Simulation summary

| Crystal | Symmetry | Theory | Unit cell volume (Z = 4) [Å³] |
|---|---|---|---|
| orthorhombic CaAuGa | Pnma | MACE-MPA-0 (machine-learned potential) | 262.6 |